{"formula": "RbTlHfS3", "sg": "P2_1/m, no. 11", "xc": "r2SCAN+rVV10", "⟨q_Bader⟩(Rb) [e]": 0.80, "⟨q_Bader⟩(Tl) [e]": 0.56, "⟨q_Bader⟩(Hf) [e]": 2.25, "⟨q_Bader⟩(S) [e]": -1.21}
{"formula": "LaPtSb", "sg": "P6_3/mmc, no. 194", "xc": "r2SCAN+rVV10", "⟨q_Bader⟩(La) [e]": 1.65, "⟨q_Bader⟩(Pt) [e]": -1.25, "⟨q_Bader⟩(Sb) [e]": -0.41}
{"formula": "tetradymite-type Hf2PTe2", "xc": "r2SCAN+rVV10", "⟨q_Bader⟩(Hf) [e]": 1.75, "⟨q_Bader⟩(P) [e]": -1.88, "⟨q_Bader⟩(Te) [e]": -0.81}
{"formula": "AlVSbO6", "sg": "P42nm", "xc": "r2SCAN+U", "⟨q_Bader⟩(Al) [e]": 2.60, "⟨q_Bader⟩(V) [e]": 2.27, "⟨q_Bader⟩(Sb) [e]": 3.10, "⟨q_Bader⟩(O) [e]": -1.33}